First-principles data

At the AMSET without the carriers' screening of phonons (r2SCAN's bands fitted to HSE06's, with spin-orbit coupling) level, MgCd2O3 [#36] shows a μh (AMSET, 900 K) of 0.0 cm²/Vs, a maximum p-type power factor at 900 K from AMSET of 3.1 μW/(cm K²), an AMSET-predicted Seebeck coefficient α at nh = 10¹⁹ cm⁻³ and T = 900 K of 645 μV/K, a maximum p-type thermoelectric figure of merit at 900 K (assumed κL) of 0.27, a hole mobility μh at 900 K along the second-highest-mobility axis (AMSET) of 0.0 cm²/Vs and an inverse hole lifetime due to polar phonons in the impurity-free crystal at 900 K of 777.5 per ps.